| Formula | Space group | Theory | net spin moment [Bohr magnetons per atom] |
|---|---|---|---|
| tetragonal thorium platinum silicide ThPtSi | I4_1md, #109 | rev-vdW-DF2 | 0.0 |